Calculated properties

formula & space group & case & method & remark & result \\
\hline
O₀.₆Y₀.₄ glass & - & yttrium-site niobium, site average, Fermi energy at the valence-band edge, relative to body-centred cubic niobium and hexagonal close-packed yttrium & r2SCAN meta-GGA & the same calculation in HSE06 failed its lab check; a learned potential made the glass & formation energy in charge state +2 -2.40 eV; formation energy in charge state +1 0.57 eV; formation energy in charge state 0 4.12 eV; formation energy in charge state -1 7.79 eV \\
HgPbSnO₂Cl₂ & Cm & - & DD-r2SCANH & - & theoretical bandgap 3.48 eV \\
Cu₂Y₂Ca & P4/mbm & - & r2SCAN meta-GGA & - & Y 4d electron count per atom (filled states) 2.3; DOS-weighted average of E − E_F over occupied Y 4d states -1.61 eV; Cu 3d electron count per atom (filled states) 9.7; DOS-weighted average of E − E_F over occupied Cu 3d states -3.25 eV \\
Ce₃B₂N₄ & Immm & - & r2SCAN meta-GGA & - & net spin moment 0.00 μB/atom \\
Pt₅Ca & P6/mmm & - & DFT (PBEsol) & - & mean atomic volume 17.8 Å³ per atom \\
Al₉Pd₃La₂ & C2/c & - & r2SCAN meta-GGA & - & average net Bader charge per La atom 1.15 e; average net Bader charge per Pd atom -2.96 e; average net Bader charge per Al atom 0.73 e \\
TaBiRa₂O₆ & C2/m & - & r2SCAN shifted to the HSE06 gap & - & refractive index extrapolated to infinite wavelength 2.20; high-frequency dielectric constant 4.84; n at 589 nm 2.27; optical anisotropy Δn in the long-wavelength limit 0.003; optical birefringence at 589 nm 0.002; Abbe number 23 \\
SrPd2As2 & I4/mmm & - & SCAN & - & average DOS within approximately ±0.2 eV of the Fermi level 0.374 states/eV per atom \\
InPt₅Si & P4/mmm & - & r2SCAN meta-GGA & - & ρ(300 K) 16.0 μΩ-cm \\
Al7P2AsSb4 & R3m & - & DFT (PBEsol) & - & minimum optical phonon frequency ω_min at the Γ point (imaginary modes negative) 32.64 1/cm; mean κ_lat (T = 300 K) 21.88 W/(m K); lattice contribution to the thermal conductivity normal to the c axis at 300 K 24.03 W/(m K); κ_l,avg (300 K, no isotope scattering) 22.14 W/(m K) \\
BaCuZnSi2 & I-4m2 & - & r2SCAN meta-GGA & metallic, and in good metals electrons carry most of the heat & K/G 1.47; longitudinal sound velocity v_L 5.10 km/s; v_t 3.05 km/s; average acoustic velocity 3.37 km/s; T_Debye 373 K; κ_min 0.86 W/(m K) \\
SiGe₄ & R-3m & - & r2SCAN meta-GGA & - & mean atomic volume 22.2 Å³ per atom \\
AuMg₂SrSi & I4mm & - & r2SCAN meta-GGA & - & EFG V_zz (Sr) 5.57 ×10²¹ V/m²; asymmetry parameter of the electric field gradient at Sr 0.00; modulus of the strontium nuclear quadrupole coupling e²Qq/h 41.1 MHz; highest nuclear quadrupole resonance frequency of strontium 6.85 MHz; EFG V_zz (Mg) 0.30 ×10²¹ V/m²; asymmetry parameter of the electric field gradient at Mg 0.93 \\
GaV₄PN₂ & P-6m2 & - & r2SCAN meta-GGA & - & P 3p electron count per atom (filled states) 3.5; DOS-weighted average of E − E_F over occupied P 3p states -4.73 eV; N 2p electron count per atom (filled states) 4.1; DOS-weighted average of E − E_F over occupied N 2p states -6.48 eV \\
Ga₂₂Sn₂₄Te₅₄ glass & - & - & r2SCAN+rVV10 & a learned potential made the glass & material density 5.66 g/cm3 \\
NbPuRbO₆ & C2 & - & r2SCAN meta-GGA & - & mean atomic volume 18.8 Å³ per atom \\